crystal; space group; theory; result
Ba2Pd4As3P; P-4m2; DFT-r2SCAN; "interband ε2 (0.5 eV) 47; interband ε2 (0.75 eV) 30; interband ε2 (1 eV) 33; interband ε2 (1.25 eV) 23; interband ε2 (1.5 eV) 13; interband ε2 (2 eV) 7.0"
LiAmSe2 (lithium americium selenide); R-3m; DFT-r2SCAN; "interband ε2 (3 eV) 1.9; interband ε2 (5 eV) 6.4"
LaY2Te3 (lanthanum yttrium telluride); P-3m1; r2SCAN+rVV10; "interband ε2 (3 eV) 1.7; interband ε2 (5 eV) 9.4"
Ru3GaAl2; Cmmm; DFT-r2SCAN; "interband ε2 (0.5 eV) 35; interband ε2 (0.75 eV) 11; interband ε2 (1 eV) 5.7; interband ε2 (1.25 eV) 3.1; interband ε2 (1.5 eV) 1.8; interband ε2 (2 eV) 2.6"
intermetallic Sc3Pd2Zn4; C2/m; DFT-r2SCAN; "interband ε2 (3 eV) 9.8; interband ε2 (5 eV) 9.1"
intermetallic PdCuAu2; P4/mmm; DFT-r2SCAN; "interband ε2 (0.5 eV) 48; interband ε2 (0.75 eV) 36; interband ε2 (1 eV) 29; interband ε2 (1.25 eV) 22; interband ε2 (1.5 eV) 16; interband ε2 (2 eV) 13"
intermetallic TiNi7; Fm-3m; DFT-r2SCAN; "interband ε2 (3 eV) 18; interband ε2 (5 eV) 7.2"
intermetallic Ca3Pt2In3; P-62m; DFT-r2SCAN; "interband ε2 (0.5 eV) 124; interband ε2 (0.75 eV) 45; interband ε2 (1 eV) 29; interband ε2 (1.25 eV) 22; interband ε2 (1.5 eV) 13; interband ε2 (2 eV) 10"
intermetallic MgHf6Rh5; Immm; DFT-r2SCAN; "interband ε2 (0.5 eV) 127; interband ε2 (0.75 eV) 67; interband ε2 (1 eV) 39; interband ε2 (1.25 eV) 28; interband ε2 (1.5 eV) 20; interband ε2 (2 eV) 13"
ZrCuGe2 (zirconium copper germanide); P4/nmm; DFT-r2SCAN; "interband ε2 (3 eV) 17; interband ε2 (5 eV) 11"
intermetallic ZrFeAl; Imma; DFT-r2SCAN; "interband ε2 (0.5 eV) 51; interband ε2 (0.75 eV) 47; interband ε2 (1 eV) 38; interband ε2 (1.25 eV) 30; interband ε2 (1.5 eV) 25; interband ε2 (2 eV) 20"
Ca2GaAl2; C2/m; DFT-r2SCAN; "interband ε2 (0.5 eV) 29; interband ε2 (0.75 eV) 22; interband ε2 (1 eV) 27; interband ε2 (1.25 eV) 26; interband ε2 (1.5 eV) 26; interband ε2 (2 eV) 22"
intermetallic VFeNiPt; I-4m2; DFT-r2SCAN; "interband ε2 (0.5 eV) 67; interband ε2 (0.75 eV) 38; interband ε2 (1 eV) 30; interband ε2 (1.25 eV) 36; interband ε2 (1.5 eV) 41; interband ε2 (2 eV) 35"
intermetallic BaMgSn; P4/nmm; DFT-r2SCAN; "interband ε2 (0.5 eV) 7.3; interband ε2 (0.75 eV) 4.4; interband ε2 (1 eV) 4.7; interband ε2 (1.25 eV) 5.3; interband ε2 (1.5 eV) 8.0; interband ε2 (2 eV) 25"
PtAu3Ga2; Cmc21; DFT-r2SCAN; "interband ε2 (0.5 eV) 110; interband ε2 (0.75 eV) 59; interband ε2 (1 eV) 39; interband ε2 (1.25 eV) 35; interband ε2 (1.5 eV) 29; interband ε2 (2 eV) 23"
SrEuAg2S2F2; P4mm; DFT-r2SCAN; "interband ε2 (0.5 eV) 1.6; interband ε2 (0.75 eV) 1.0; interband ε2 (1 eV) 1.5; interband ε2 (1.25 eV) 1.1; interband ε2 (1.5 eV) 0.63; interband ε2 (2 eV) 0.62"
SrAg3Si (strontium silver silicide); P4/nmm; DFT-r2SCAN; "interband ε2 (3 eV) 5.9; interband ε2 (5 eV) 4.4"
SrAlSi (strontium aluminum silicide); P63/mmc; DFT-r2SCAN; "interband ε2 (3 eV) 11; interband ε2 (5 eV) 6.5"
intermetallic HfTiMoRh; F-43m; DFT-r2SCAN; "interband ε2 (3 eV) 23; interband ε2 (5 eV) 11"
LaAu2Si2; I4/mmm; DFT-r2SCAN; "interband ε2 (0.5 eV) 13; interband ε2 (0.75 eV) 23; interband ε2 (1 eV) 27; interband ε2 (1.25 eV) 22; interband ε2 (1.5 eV) 17; interband ε2 (2 eV) 19"
intermetallic Sc6Mg5Al; Cmmm; DFT-r2SCAN; "interband ε2 (3 eV) 7.1; interband ε2 (5 eV) 8.2"
LaSc2Ir9; R-3m; DFT-r2SCAN; "interband ε2 (3 eV) 18; interband ε2 (5 eV) 8.1"
MgHf3Pd12; P4/mmm; DFT-r2SCAN; "interband ε2 (0.5 eV) 31; interband ε2 (0.75 eV) 13; interband ε2 (1 eV) 6.6; interband ε2 (1.25 eV) 9.1; interband ε2 (1.5 eV) 14; interband ε2 (2 eV) 32"
Cu3AsS4; P-43m; DFT-r2SCAN; "interband ε2 (0.5 eV) 26; interband ε2 (0.75 eV) 13; interband ε2 (1 eV) 5.8; interband ε2 (1.25 eV) 4.2; interband ε2 (1.5 eV) 4.8; interband ε2 (2 eV) 6.8"